DFT results

When monoclinic Ca2Co5Ge4 (C2/m) is calculated with GGA-PBEsol, the unit-cell volume (Z = 2) is 345.8 Å³.

We ran EAM (force field) on CoAg (Pmmn) (remark: doubtful: it relaxed to a cell whose proportions differ from the given one's by over 8%) and found that its volume of the conventional unit cell (Z = 2) is 57.05 Å³.

When tetragonal HgBeSi2N4 (I-4) is calculated with r2SCAN meta-GGA, the unit cell volume is 164.5 Å³ and the number of formula units Z is 2.

When orthorhombic Ta3NbC4 (Cmmm) is calculated with r2SCAN meta-GGA, the cell volume V is 178.3 Å³ and the number of atoms in the cell is 16.